Computed values

Task: estimate the r²SCAN with HSE06 band edges result for Zr on Er's site in K3ErSi3O8(OH)2 (space group Pnma) (remark: further charges may be stable).
Answer: number of unpaired spins in the +1 charge state (4f electrons not counted) 0.00 and number of unpaired spins in the 0 charge state (4f electrons not counted) 1

Q: What does GGA-PBEsol give for Hf2CSe (space group P63/mmc)?
A: The bulk modulus B is 174 GPa.

Task: estimate the r2SCAN meta-GGA result for Cu3Ga7 (space group Im-3m, No. 229).
Answer: ΔEf -0.01 eV/atom

Q: What does r2SCAN meta-GGA give for the (011) facet of LaNb3O9 (space group Pnma, No. 62) (remark: perhaps lowered by a distortion)?
A: The surface energy σ is 1.04 J/m2.

Q: What does GGA-PBEsol give for LaAuS2 (space group Pnnm) (remark: without LO-TO splitting)?
A: The maximum zone-center phonon frequency (no LO-TO splitting) is 338 cm-1.

Task: estimate the r2SCAN meta-GGA result for the (001) facet of Ag3Sb (space group Pmm2, No. 25) (top layer Ag, then Ag and Ag).
Answer: electron work function 4.47 eV

Q: What does GGA-PBEsol give for Ti2RuNiGe2 (space group Pmn21, No. 31)?
A: The DOS within ~0.4 eV of EF is 0.685 states/eV per atom.

Q: What does r2SCAN meta-GGA give for Ca2MnAs2 (space group Cmc21) (at 600 K)?
A: The cutoff frequency for 50% of the phonon heat transport is 51 cm-1 and the cutoff frequency for 90% of the phonon heat transport is 127 cm-1.

Task: estimate the r2SCAN meta-GGA result for HfTa2Sb (space group Cmcm, No. 63).
Answer: absolute value of eQV_zz/h at the antimony nucleus 38.1 MHz and highest pure quadrupole resonance frequency of antimony 11.3 MHz

Task: estimate the r2SCAN meta-GGA result for RuIrGe2 (space group Pmc21).
Answer: bulk modulus B 206 GPa

Task: estimate the r²SCAN+rVV10 result for the neutral V_Tl defect (6-fold site) in Tl5Te2Br (space group I4/mcm, No. 140) (32-atom cell, from the pure elements) (remark: doubtful: a label or description may not fit the structure that was computed).
Answer: ΔEf 1.09 eV

Q: What does r2SCAN meta-GGA give for La4RuIr (space group Cmmm, No. 65)?
A: The DOS at EF with SOC is 0.66 per eV per atom and the cohesive energy including spin-orbit coupling is 5.12 eV/atom.

Task: estimate the r2SCAN meta-GGA result for BaRu2Ge2 (space group Fddd, No. 70).
Answer: absolute value of eQV_zz/h at the ruthenium nucleus 59.5 MHz, highest pure quadrupole resonance frequency of ruthenium 16.7 MHz, zz component of the Ge electric-field-gradient tensor in its principal axis system 13.5 ×10²¹ V/m², η of the EFG at Ge 0.71, absolute value of eQV_zz/h at the germanium nucleus 64.1 MHz and highest pure quadrupole resonance frequency of germanium 10.2 MHz

Task: estimate the r²SCAN with HSE06 band edges result for the Si_Ga defect in AgCd2GaS4 (space group I-42m, No. 121).
Answer: (+/0) CTL above the VBM 2.07 eV and (+/0) CTL below the CBM 0.03 eV

Task: estimate the r2SCAN meta-GGA result for BaBi2Mo4O16 (space group C2/c, No. 15).
Answer: 11 component of the elastic stiffness tensor in Voigt notation 89.5 GPa, 12 component of the elastic stiffness tensor in Voigt notation 33.6 GPa, 13 component of the elastic stiffness tensor in Voigt notation 23.2 GPa, 22 component of the elastic stiffness tensor in Voigt notation 98.2 GPa, 23 component of the elastic stiffness tensor in Voigt notation 27.3 GPa and 33 component of the elastic stiffness tensor in Voigt notation 60.7 GPa

Q: What does HSE06 hybrid DFT give for Na2AgCl3 (space group Immm, No. 71) (-2% biaxial strain in the (001) plane)?
A: The average volume per atom is 21.9 Å^3/atom.